First-principles data

ScSb3Se6 in R-3m, No. 166; r²SCAN-L (remark: doubtful: it includes the strain energy of another functional's geometry); configurational energy relative to the ordered R3m structure containing 17% unlike pairs 3.052 meV atom⁻¹
MnCrAsO6 in P42nm; r²SCAN+U; mean Mn Bader volume 6.7 Å3; mean Cr Bader volume 7.4 Å3; mean As Bader volume 5.9 Å3; mean O Bader volume 10.8 Å3
Zr3Ni6P5 in Pmmn, No. 59; DFT (r2SCAN); Drude plasma frequency 2.69 eV; √⟨v_F²⟩ 2.91 ×10⁵ m/s; λ × ρ_0 21.2 ×10⁻¹⁶ Ω m²; lowest Drude plasma frequency 2.10 eV; largest intraband plasma frequency 3.46 eV; resistivity–mean free path product along the best axis 13.6 ×10⁻¹⁶ Ω m²
La2PtAl6 in P-3m1; DFT (r2SCAN); N(E_F) 0.53 per eV per atom
SrAl2O4 in P21, (001) surface; HSE06, as a correction to r²SCAN+rVV10 (remark: from the mean of two faces 1.4 eV apart; about 0.7 eV more on a face of like energy); surface HSE06 ionisation potential (IP) 7.32 eV; E_vac − E_CBM (HSE06, most stable face) 1.30 eV
Fe2Al3Si (110) in Fd-3m, No. 227, Fe2Al2Si termination above Fe and, on the other side, Fe termination above 2 Al; DFT (r2SCAN); surface energy γ̄ (mean of top and bottom surfaces) 1.70 J/m²; average of the principal surface stresses (mean of both faces, tension positive) 1.6 N/m
Ce2Ni3OsSi4 in P-4m2, No. 115; DFT (r2SCAN); Os 5d PDOS per atom integrated over occupied states 7.2; centre of gravity of the occupied Os 5d states with respect to the Fermi energy -2.92 eV; Si 3p PDOS per atom integrated over occupied states 2.8; centre of gravity of the occupied Si 3p states with respect to the Fermi energy -3.55 eV
Ba2Ag2CoO2Se2 in I4/mmm; DFT (r2SCAN); average electron effective mass 0.63 m_e